Mn2Pt4Rh3 (C2/m, #12) / DFT (r2SCAN) / normalized volume derivative of the magnetic moment, (V/M)(dM/dV) 0.67 / bulk modulus 223 GPa
Co2Nb2Zn (P4/mbm, #127) / DFT (r2SCAN) / normalized volume derivative of the magnetic moment, (V/M)(dM/dV) 4.72 / bulk modulus 173 GPa
Fe4Ni5 (I4/mmm, #139) / DFT (r2SCAN) / normalized volume derivative of the magnetic moment, (V/M)(dM/dV) 0.72 / bulk modulus 185 GPa
As3C3Ta4V2 (C2/c, #15) / DFT (r2SCAN) / normalized volume derivative of the magnetic moment, (V/M)(dM/dV) 7.42 / bulk modulus 211 GPa
FeGeRh2 (I4/mmm, #139) / DFT (r2SCAN) / normalized volume derivative of the magnetic moment, (V/M)(dM/dV) 0.31 / bulk modulus 221 GPa
Fe2GaInRh4 (P4/mmm, #123) / DFT (r2SCAN) / normalized volume derivative of the magnetic moment, (V/M)(dM/dV) 0.42 / bulk modulus 202 GPa
MnNbRuSn (F-43m, #216) / DFT (r2SCAN) / normalized volume derivative of the magnetic moment, (V/M)(dM/dV) 0.86 / bulk modulus 172 GPa
AlCu6Mn (P-6m2, #187) / DFT (r2SCAN) / normalized volume derivative of the magnetic moment, (V/M)(dM/dV) 0.37 / bulk modulus 144 GPa
MnAlCr2Se6 (R3) / DFT (r2SCAN) / normalized volume derivative of the magnetic moment, (V/M)(dM/dV) 0.59 / bulk modulus 78.9 GPa
NiPt5 (P-62m, #189) / DFT (r2SCAN) / normalized volume derivative of the magnetic moment, (V/M)(dM/dV) 0.65 / bulk modulus 246 GPa
Fe4Ge2Ni (R-3m, #166) / DFT (r2SCAN) / normalized volume derivative of the magnetic moment, (V/M)(dM/dV) 0.53 / bulk modulus 151 GPa
FeIr5 (P2/m, #10) / DFT (r2SCAN) / normalized volume derivative of the magnetic moment, (V/M)(dM/dV) 0.76 / bulk modulus 329 GPa
NiS4V2 (Fd-3m, #227) / DFT (r2SCAN) / normalized volume derivative of the magnetic moment, (V/M)(dM/dV) 2.16 / bulk modulus 84.9 GPa